Formula & Symmetry & Theory & Unit-cell volume [Å³] & Number of formula units Z \\
\hline
Co$_{5}$NiCu$_{4}$ & P3m1 & SevenNet-0 (machine-learned potential) & 112.7 & 1 \\